DFT results

* LiYCl₄ (No. 12): vdW-DF-cx unit-cell volume (Z = 2) 290.4 Å³